First-principles data

We ran HSE06 + SOC on the junction between InxGa1−xN (x = 0.0625) and AlxGa1−xN (x = 0.4375) on a (0001) GaN substrate (remark: this method failed a lab check: barrier for holes) and found that its valence band offset Ev(In0.0625Ga0.9375N) − Ev(Al0.4375Ga0.5625N) is 0.372 eV. When Ag14Mn2Te9 (space group P-1, no. 2) is calculated with r2SCAN+rVV10, the effective hole mass at 27 degrees from the direction perpendicular to the a–c plane is 0.18 m_0, the mh* (20° from a*) is 0.77 m_0 and the effective mass of holes in a direction inclined at 14° to [011] is 1.1 m_0. When electrons in Sr3SeS2 (space group Immm) is calculated with HSE06 + SOC, the maximum power factor per unit relaxation time (PF/τ) at room temperature is 10 ×10¹⁰ W/(m K² s), the maximum power factor per unit relaxation time (PF/τ) at 600 K is 28 ×10¹⁰ W/(m K² s) and the maximum power factor per unit relaxation time (PF/τ) at 900 K is 49 ×10¹⁰ W/(m K² s). When Ti3MnIr2 (space group P4/mmm, no. 123) is calculated with DFT-r2SCAN, the ⟨q_Bader⟩(Ti) is 1.42 e, the ⟨q_Bader⟩(Mn) is -1.02 e and the ⟨q_Bader⟩(Ir) is -1.62 e. When Tm5As2O10Cl (space group C2/m, no. 12) is calculated with DFT-HSE06 (remark: 4f levels left out), the calculated smallest direct band-gap energy Eg,dir is 4.26 eV. We ran DFT-r2SCAN on SrCaAu2As2 (space group P-3m1, no. 164) and found that its solar absorptance at zero transmittance is 59 %, its visible light transmittance of a 10 nm film is 25 %, its spectral extent of optical hyperbolicity is 0.00 eV and its mean imaginary dielectric constant ε₂ due to interband transitions at wavelengths of 800 to 2500 nm is 8.9. We ran r2SCAN+rVV10 on gold(II) fluoride (space group Cmce, no. 64) and found that its stiffness matrix element C44 is 13.6 GPa, its stiffness matrix element C55 is 31.0 GPa and its stiffness matrix element C66 is 8.8 GPa. When ScZr2Ga9 (space group P4/mmm) is calculated with DFT-r2SCAN, the Sc 3d projected DOS at the Fermi level (states/eV per Sc atom) is 0.32, the Zr 4d projected DOS at the Fermi level (states/eV per Zr atom) is 0.41, the Ga 4s projected DOS at the Fermi level (states/eV per Ga atom) is 0.087 and the Ga 4p projected DOS at the Fermi level (states/eV per Ga atom) is 0.16. We ran DFT-HSE06 on InGaAl2N4 (space group Amm2, no. 38) and found that its calculated bandgap energy is 2.9 eV. When the (0001) facet of RhCo4 (space group R-3m, no. 166) (10.1 Å slab) is calculated with PBEsol+DMFT, the largest long-lived d-shell local moment in the paramagnetic state is 1.115 μ_B, the maximum short-time (τ = 0) d-shell moment is 1.738 μ_B and the ratio of the quasiparticle effective mass to the band mass is 2.628. We ran DFT-r2SCAN on Ag15InSn4 (space group P4/mmm, no. 123) and found that its imaginary part of the dielectric constant due to interband transitions at 0.5 eV is 80, its imaginary part of the dielectric constant due to interband transitions at 0.75 eV is 36, its imaginary part of the dielectric constant due to interband transitions at 1 eV is 24, its imaginary part of the dielectric constant due to interband transitions at 1.25 eV is 19, its imaginary part of the dielectric constant due to interband transitions at 1.5 eV is 14 and its imaginary part of the dielectric constant due to interband transitions at 2 eV is 5.7. We ran r2SCAN+rVV10 with HSE06 band edges on the cubic calcium telluride (100)/orthorhombic scandium(III) sulfide (111) heterojunction and found that its valence band offset Ev(CaTe) − Ev(Sc2S3) is 1.51 eV and its conduction band offset Ec(CaTe) − Ec(Sc2S3) is 1.60 eV. When α-calcium silicon nitride (T = 600 K) is calculated with DFT-r2SCAN, the phonon thermal conductivity is 2.3 W/(m·K), the lattice thermal conductivity κ_pure of isotopically pure material is 2.3 W/(m·K), the κph with boundary scattering for 100 nm grains is 2.1 W/(m·K), the thermal diffusivity of the lattice is 0.77 mm²/s, the isochoric heat capacity per unit volume is 3.02 MJ/(m³ K) and the Cv-weighted anharmonic phonon linewidth as % of frequency is 5.9. We ran DFT-r2SCAN on Mg4Ag15Al (space group P4/mmm, no. 123) and found that its unscreened intraband plasma energy is 7.92 eV, its lowest of the three principal unscreened plasma energies is 7.80 eV, its energy of the lowest plasmon mode is 7.32 eV, its plasmonic quality factor −ε1/ε2 at 633 nm is 8.7, its solar absorptance at zero transmittance is 14 % and its visible light transmittance of a 10 nm film is 58 %. We ran DFT-r2SCAN on TiW5 (space group Cmmm, no. 65) and found that its mean Ti Bader volume is 9.4 Å^3 and its mean W Bader volume is 17.1 Å^3. When Al2Zr2GeO6(BO3)2 (space group C2, no. 5) is calculated with DFT-HSE06, the calculated smallest direct band-gap energy Eg,dir is 5.49 eV and the calculated electronic band gap Eg with SOC included is 5.31 eV. When hexagonal molybdenum diselenide (0001) covered by rhombohedral calcium hexafluoroplatinate (01-12) is calculated with r2SCAN+rVV10, the work of separation per unit area is 0.269 J m⁻², the shortest interatomic distance across the interface is 3.00 Å and the dipole-induced potential shift at the interface is 0.243 eV. We ran DFT-r2SCAN on VW3 (space group Immm, no. 71) and found that its room-temperature resistivity is 4 μΩ·cm. We ran DFT-r2SCAN on Mg6As (space group R-3, no. 148) and found that its enthalpy of formation is -0.1 eV/atom. When the cubic indium arsenide (100)/tetragonal strontium disulfide (001) heterojunction is calculated with r2SCAN+rVV10 with HSE06 band edges, the valence band offset Ev(InAs) − Ev(SrS2) is 0.28 eV and the conduction band offset Ec(InAs) − Ec(SrS2) is -1.80 eV. We ran r2SCAN+rVV10 on the (110) facet of ordered InAs0.25P0.75 (space group P-43m, no. 215) (top layer In2P2, then In2AsP, from the bulk band edges) and found that its surface electron affinity (EA) is 4.5 eV. We ran DFT-r2SCAN on Mo2Zn9Al3 (space group P-3m1) and found that its Mo 4d orbital occupancy per atom is 6.2, its centroid of the occupied Mo 4d PDOS (EF = 0) is -2.33 eV, its Zn 3d orbital occupancy per atom is 10, its centroid of the occupied Zn 3d PDOS (EF = 0) is -7.72 eV, its Al 3p orbital occupancy per atom is 2.5 and its centroid of the occupied Al 3p PDOS (EF = 0) is -4.13 eV. We ran r2SCAN+rVV10 on C6H10EuN3O11P2 (space group C2/c, no. 15) and found that its one-dimensional r.m.s. amplitude of vibration of europium atoms at 0 K is 0.035 Å, its one-dimensional r.m.s. amplitude of vibration of carbon atoms at 0 K is 0.062 Å, its one-dimensional r.m.s. amplitude of vibration of phosphorus atoms at 0 K is 0.047 Å, its one-dimensional r.m.s. amplitude of vibration of oxygen atoms at 0 K is 0.072 Å, its one-dimensional r.m.s. amplitude of vibration of nitrogen atoms at 0 K is 0.060 Å and its one-dimensional r.m.s. amplitude of vibration of hydrogen atoms at 0 K is 0.139 Å. We ran DFT-r2SCAN on zinc(II) sulfide (space group P3m1, no. 156) (remark: signs depend on the cell's orientation) and found that its d33 (SHG) is 11.5 pm/V, its d31 (SHG) is -5.44 pm/V and its d22 (SHG) is -4.88 pm/V.